DFT results

Hf₃GeO₈ [I4̄2m] by DD-r2SCANH with spin-orbit coupling → excess of the least direct gap over the band gap by DD-r2SCANH 0.15 eV
BeSnP₂ [P4̄m2] by DD-r2SCANH with spin-orbit coupling → excess of the least direct gap over the band gap by DD-r2SCANH 0.88 eV
Na₂SnGeI₃Br₃ [R3] by DD-r2SCANH with spin-orbit coupling → excess of the least direct gap over the band gap by DD-r2SCANH 0.02 eV
ZnAl2O4 spinel [Fd-3m] by DD-r2SCANH with spin-orbit coupling → excess of the least direct gap over the band gap by DD-r2SCANH 0.00 eV
Sr₂CuGa₂P₃ [P6̄m2] by DD-r2SCANH with spin-orbit coupling → excess of the least direct gap over the band gap by DD-r2SCANH 0.23 eV
KCuS [Pnma] by DD-r2SCANH with spin-orbit coupling → excess of the least direct gap over the band gap by DD-r2SCANH 0.04 eV